Calculated properties

Formula & Space group & Method & Frequency of the highest polar LO mode [cm⁻¹] \\
\hline
beta-RuP4 & P-1 & r2SCAN meta-GGA & 519 \\